Simulation summary

- Tl2SiS3 (P-1), interstitial Si: r2SCAN+rVV10 with HSE06 band edges (remark: further charges may be stable) emission bandwidth at 300 K for electron capture by a center of charge +2 0.32 eV